Computed values

We ran WC on orthorhombic ordered ScTa$_{0.5}$Nb$_{0.5}$O$_{4}$ (Immm, orthorhombic) (remark: doubtful: it includes the strain energy of another functional's geometry) and found that its excess enthalpy over a mechanical mixture of Cmmm ScTaO$_{4}$ and Cmmm ScNbO$_{4}$ is 0.071 meV per atom.